DFT results

compound & space group & case & theory & remark & result \\
\hline
cubic Mo4Co2C & No. 227 & (100) surface plane, terminated by half a plane of Mo, with Mo beneath & r2SCAN meta-GGA & - & surface energy γ 3.32 J/m² \\
Cu2HgGe0.133Sn0.867S4 & No. 121 & random mixed crystal & HSE06 hybrid DFT & - & calculated energy gap 0.74 eV \\
hexagonal ScZrSnC & No. 187 & N_C, 1/8 substitution & r2SCAN meta-GGA & - & length of lattice vector a 3.362 Å; unit cell dimension c 14.70 Å; mean distance between the dopant and its 6 nearest neighbours 2.284 Å; relative change in mean atomic volume -0.805 % \\
monoclinic CsYFeS3 & No. 11 & - & r²SCAN+rVV10 & - & electron density-of-states effective mass 9.4 m₀; conduction-band effective DOS at 300 K 7.2e+20 cm^-3; ΔE to next CB (same spin) 0.23 eV; hole effective mass 13 m₀; effective hole mass for density of states calculations 8.7 m₀; Nv at 300 K 6.5e+20 cm^-3 \\
orthorhombic MoAl2 & No. 65 & keeping the TaAl2 lattice & HSE06 hybrid DFT & without LO-TO splitting & highest optical phonon frequency at Γ 364 cm^-1 \\
trigonal Cs2SnF6 (cesium hexafluorostannate(IV)) & No. 164 & - & r2SCAN meta-GGA & - & G 12.2 GPa; Young's modulus E 31.5 GPa; Poisson ratio 0.29; D_calc 4.78 g/cm³; bulk modulus (K) 24.6 GPa; universal elastic anisotropy (AU) 0.38 \\
trigonal Cs3PdAu2Br9 & No. 164 & - & r²SCAN+rVV10 & - & bare intraband plasma frequency ħω_p 3.30 eV; lowest plasmon frequency 2.08 eV; width of the transparency window above the plasmon 0.00 eV; Q_LSP (−ε′/ε″) at 633 nm 0.42; total solar absorptance of an opaque surface 54 %; luminous transmittance of a 10 nm thick film 82 % \\
trigonal TlAl2S3 & No. 164 & (0001) surface plane & r2SCAN meta-GGA & - & work function φ 6.03 eV \\